ScTi3Sb4 (R-3m) was studied in r2SCAN+rVV10, where its crystal density equals 6.19 g/cm³, its signed distance to the hull of all other phases (positive above) equals 3 meV per atom, its cohesive energy of the solid equals 4.48 eV/atom and its DOS(E_F) equals 0.59 per eV per atom.